Calculated properties

| crystal | space group | functional | result |
|---|---|---|---|
| PtAlNbO6 | Pnc2 | r2SCAN meta-GGA | conventional cell volume (Z = 4) 372.2 Å³ |
| trigonal C3 Ge2 Sn5 | No. 156 | DFT (PBEsol) | conventional cell volume (10 atoms) 202.0 Å³ |
| L12 LaPd₃ | - | LDA+SOC | conventional cell volume (Z = 1) 69.65 Å³; volume per atom 17.41 Å³ |
| trigonal Al3 As2 B3 N4 | No. 156 | PET-OMAD-S (machine-learned potential) | conventional cell volume 130.2 Å³; number of atoms in the cell 12; volume per atom 10.85 Å³ |
| monoclinic Bi1 S2 Sc1 | No. 15 | DFT (PBEsol) | conventional cell volume 382.4 Å³; number of formula units Z 4 |
| hexagonal Ba1 Si2 | No. 191 | r2SCAN+rVV10 | conventional cell volume (Z = 1) 74.61 Å³ |
| orthorhombic Cu1 P2 Sc1 | No. 42 | r2SCAN meta-GGA | conventional cell volume (Z = 8) 484.8 Å³; volume per atom 15.15 Å³ |
| NaYBi | I4/mmm | DFT (PBEsol) | conventional cell volume (12 atoms) 379.5 Å³ |
| 2H-TaS2 | P63/mmc | r2SCAN+rVV10 | conventional cell volume 117.0 Å³; number of formula units Z 2 |
| SrGaGeH | P3m1 | HSE06 hybrid DFT | conventional cell volume 76.96 Å³; number of atoms in the cell 4 |
| 2H Cu₃Al martensite | - | SevenNet-l3i5 (machine-learned potential) | conventional cell volume 99.12 Å³; number of formula units Z 2 |
| monoclinic As1 Nb3 P2 | No. 8 | PET-MAD-S 1.6 (machine-learned potential) | conventional cell volume (24 atoms) 396.1 Å³ |
| SrCa3N2F2 | R-3m | HSE06 hybrid DFT | conventional cell volume (hexagonal axes) 790.4 Å³; number of formula units Z 6 |
| Cr3Hf4 | I4/mmm | r2SCAN meta-GGA | conventional cell volume 245.2 Å³; number of atoms in the cell 14 |
| tetragonal O5 Sc2 Sr3 Te1 | No. 123 | r2SCAN+rVV10 | conventional cell volume 188.2 Å³; number of formula units Z 1; volume per atom 17.11 Å³ |
| cubic Kr | No. 225 | HSE06+D3 | conventional cell volume (4 atoms) 223.8 Å³; volume per atom 55.95 Å³ |
| Mg2Rh3Ge | P-3m1 | r2SCAN meta-GGA | conventional cell volume (6 atoms) 84.30 Å³ |
| monoclinic Hf3 Pt2 Se10 | No. 12 | HSE06+D3 | conventional cell volume 732.8 Å³; number of formula units Z 2; volume per atom 24.43 Å³ |
| tetragonal As2 Mg1 | No. 98 | r2SCAN+rVV10 | conventional cell volume (Z = 4) 286.3 Å³ |
| InBi | P4/nmm | SevenNet-l3i5 (machine-learned potential) | conventional cell volume 125.6 Å³; number of formula units Z 2; volume per atom 31.41 Å³ |
| Zr2TaNb5Se12 | P1 | r2SCAN meta-GGA | conventional cell volume (20 atoms) 487.2 Å³; volume per atom 24.36 Å³ |
| monoclinic ordered Ge₀.₄Si₀.₆ | No. 12 | PET-OMat-S (machine-learned potential) | conventional cell volume (20 atoms) 432.1 Å³; volume per atom 21.60 Å³ |
| NiIn2 | P4/mmm | HSE06 hybrid DFT | conventional cell volume (Z = 1) 58.53 Å³; volume per atom 19.51 Å³ |
| monoclinic Bi3 S1 Sb1 Se2 Te3 | No. 8 | PBE+D3 | conventional cell volume (20 atoms) 622.5 Å³ |
| CaNb2O6 | Pbcn | HSE06 hybrid DFT | conventional cell volume (36 atoms) 454.0 Å³ |
| hexagonal Br2 Ga1 I1 | No. 194 | r2SCAN meta-GGA | conventional cell volume 327.2 Å³; number of formula units Z 2 |
| tetragonal F4 Fe1 Rb2 | No. 139 | r2SCAN+U | conventional cell volume (14 atoms) 243.5 Å³; volume per atom 17.39 Å³ |
| α-HfW₂O₈ | - | r2SCAN+U | conventional cell volume (44 atoms) 772.2 Å³ |
| cubic Ga1 Hf1 Ni1 Pd1 | No. 216 | SCAN | conventional cell volume 235.1 Å³; number of atoms in the cell 16; volume per atom 14.69 Å³ |
| tetragonal Bi1 Cd1 Na1 | No. 129 | r2SCAN+rVV10 | conventional cell volume 170.0 Å³; number of formula units Z 2 |
| orthorhombic C2 Si3 | No. 44 | DFT (PBE) | conventional cell volume 245.4 Å³; number of atoms in the cell 20 |
| hexagonal Al5 C3 N1 | No. 186 | r2SCANh | conventional cell volume 202.0 Å³; number of formula units Z 2 |